First-principles data

Ge$_{3}$Si [P3m1, #156]; r2SCAN; volume of the conventional unit cell 88.45 Å³; number of formula units Z 1
LaGe2 [Cmcm]; r2SCAN; conventional cell volume (12 atoms) 299.6 Å³; volume per atom 24.97 Å³
ordered Al$_{0.5}$Ga$_{0.5}$P [P3m1, #156]; MACE-MPA-0 (machine-learned potential); unit-cell volume 83.76 Å³; number of atoms in the cell 4
Mg$_{4}$ReGa [F$\bar{4}$3m, #216]; PBE; volume of the unit cell (24 atoms) 450.9 Å³